At the r2SCAN meta-GGA level, In4P6N12S in Cm shows a maximum e_33 over all directions of 1.67 C/m2, a highest longitudinal piezoelectric charge constant d of 14.7 pC/N, a highest piezoelectric d constant for shear deformation of 13.5 pC/N, a magnitude of the piezoelectric charge constant under hydrostatic pressure of 17.1 pC/N, an effective g_33 along the optimum direction of 96.7 mV m/N and a maximum thickness-mode electromechanical coupling coefficient k_t² of 16.6 %.